First-principles data

Within r2SCAN meta-GGA, Fe4Ni2GeSi in P-4m2 is found to have an energy above the hull (EAH) of 29 meV/atom, an E_coh of 4.78 eV per atom, a density of states at the Fermi energy of 0.43 per eV per atom, a γ_bare of 8.16 mJ/(mol K²) and a density ρ of 8.01 g/cc.
Within r2SCAN meta-GGA, Co2Ni5Pt in Pbam, No. 55 is found to have an energy above the hull (EAH) of 31 meV/atom, an E_coh of 4.83 eV per atom, a density of states at the Fermi energy of 1.00 per eV per atom, a γ_bare of 18.80 mJ/(mol K²), a density ρ of 11.12 g/cc and a formation energy per atom including spin-orbit coupling of -0.027 eV per atom.
Sr5Pt3 in P4/ncc, No. 130 was studied in r2SCAN meta-GGA, where its energy above the hull (EAH) equals 6 meV/atom, its E_coh equals 4.02 eV per atom, its density of states at the Fermi energy equals 0.36 per eV per atom, its γ_bare equals 6.80 mJ/(mol K²), its density ρ equals 7.00 g/cc and its formation energy per atom including spin-orbit coupling equals -0.714 eV per atom.
Within r2SCAN meta-GGA, SrFe2Rh3 in P6/mmm, No. 191 is found to have an energy above the hull (EAH) of 92 meV/atom, an E_coh of 4.72 eV per atom, a density of states at the Fermi energy of 0.61 per eV per atom, a γ_bare of 8.70 mJ/(mol K²) and a density ρ of 8.15 g/cc.